When Sc$_{3}$Si$_{5}$(21$\bar{3}$1) (P$\bar{6}$2m) is calculated with DFT-r2SCAN, the surface energy is 1.16 J/m2.

We ran DFT-r2SCAN on the (001) face of aluminum fluoride oxide (AlOF) (Pnma) and found that its surface energy is 1.30 J/m2.

We ran r²SCAN+rVV10 on the (510) surface of HgGa4Sb4Te (Cm) and found that its surface energy is 0.58 J/m2.

We ran MACE-MPA-0 (machine-learned potential) on the (0001) surface of IrZn2Ge (P63/mmc) (12.3 Å film) and found that its surface energy is 1.05 J/m2.